Simulation summary

Crystal; Symmetry; Method; Cell volume (32 atoms) [Å³]; Volume per atom [Å³]
PdCu7; Fm-3m; PET-OMat-S (machine-learned potential); 394.8; 12.34